Within r2SCAN+SOC, TaIr2Cu in I4/mmm is found to have a unit cell volume of 115.4 Å³, a number of atoms in the cell of 8 and a volume per atom of 14.43 Å³. Br2CaClNa in Cmcm, no. 63 was studied in HSE06, where its unit cell volume equals 569.7 Å³ and its number of formula units Z equals 4. Within r2SCAN, Cu5PdTi2 in I4/mmm, no. 139 is found to have a unit cell volume (Z = 2) of 215.0 Å³ and a volume per atom of 13.44 Å³. AlGa2InO6 in R3, no. 146 was studied in SevenNet-0 (machine-learned potential), where its unit cell volume (hexagonal axes) equals 312.1 Å³, its number of formula units Z equals 3 and its volume per atom equals 10.40 Å³. As6Hf3Mo in Pmc21, no. 26 was studied in r2SCAN+rVV10, where its unit cell volume equals 1086 Å³ and its number of formula units Z equals 6. Within PW91, Bi2Ga8P5Sb in R3m, no. 160 is found to have a unit cell volume (hexagonal axes) of 1217 Å³ and a number of formula units Z of 3. Within r2SCANh, P32Si8Sn7TiZn16 in P-4, no. 81 is found to have a unit cell volume (64 atoms) of 1316 Å³ and a volume per atom of 20.56 Å³. PdS6Ta2 in C2/m, no. 12 was studied in rev-vdW-DF2, where its unit cell volume (Z = 2) equals 347.5 Å³ and its volume per atom equals 19.30 Å³.